DFT results

V on Hg's site in HgBeTe2 (I-42d) was studied in r²SCAN+rVV10 with HSE06 band edges (remark: further charges may be stable), where its zero-phonon line energy E_ZPL for capture of an electron by the defect with charge +1 equals 1.35 eV, its relaxation energy for electron capture in charge state +1 equals 0.27 eV, its ⟨ħω⟩ (e⁻ capture, initial q = +1) equals 24 meV, its lower bound on the electron–phonon coupling strength (Huang–Rhys S) for electron capture at defect charge +1 equals 11.5, its classical barrier for nonradiative electron capture in the +1 charge state equals 1.06 eV and its vertical emission energy for radiative electron capture by the +1 state equals 1.08 eV. SrMg2Bi2 (P-3m1) was studied in r²SCAN+rVV10, where its frequency of the highest phonon mode equals 266 1/cm, its ω_LO,max at Γ equals 247 1/cm, its arithmetic mean of the phonon frequencies equals 131 1/cm, its Debye temperature θ_D from the average phonon frequency equals 251 K, its width of the widest forbidden frequency range between phonon bands equals 44 1/cm and its zero-point energy equals 24.3 meV atom⁻¹. FeCoPd6 (P4/mmm) (double counting: fixed, bands: r2scan, kelvin: 600) was studied in r²SCAN+DMFT at 600 K with a fixed double counting, where its share of the density of states projected onto magnetic ions at the poorer gap edge in dynamical mean-field theory (0 if there is no gap or a wide band sets it) equals 0.00 %. SrHBr(001) (P4/nmm) covered by NbIr₃(100) (Pm3̄m) was studied in r²SCAN+rVV10 (remark: this method failed a lab check: work of separation), where its interface separation energy equals 0.712 J/m². Ti₆Os₇Al₁₆ (Fm3̄m, #225) was studied in r2SCAN meta-GGA, where its Ti 3d partial density of states at the Fermi level per eV per Ti atom equals 1.26, its Os 5d partial density of states at the Fermi level per eV per Os atom equals 0.56 and its Al 3p partial density of states at the Fermi level per eV per Al atom equals 0.19. Within r²SCAN+rVV10, AlGa₃N₄(010) (Cm) [wurtzite (11-20)] covered by Ba₃As₂O₈(0001) (R3̄m) is found to have an interface separation energy of 0.708 J/m², a shortest film–substrate distance of 1.88 angstrom and an interface dipole of -2.87 eV. the (100) Pb₂HfRuO₆ surface (I4/m, #87) (11.3 Å thick) was studied in HSEsol, where its highest spin moment of any atom equals 1.300 Bohr magnetons. ordered SnSe₁.₅S₀.₅ (P1̄, #2) was studied in r²SCAN + SOC (remark: The undoped crystal's own electrons and holes change the coefficient by 10 μV/K or more up to 10¹⁸ per cm³ at 600 K and up to 10¹⁹ at 900 K, and the second set's often at heavier doping and lower temperature too. Those values, of which some even have their sign reversed, hang on the gap, and on giving electrons and holes the same relaxation time. r2SCAN usually makes a gap too narrow. HSE06 gives these bands a gap of 1.06 eV), where its intrinsic thermopower at 600 K with a scattering rate proportional to the density of states equals -615 uV/K and its intrinsic thermopower at 900 K with a scattering rate proportional to the density of states equals -426 uV/K.